Computed values

compound & symmetry & functional & μ_Os [μ_B] \\
\hline
Ba₆Os₂ON₆ & R3̄ & r²SCAN & 0.37 \\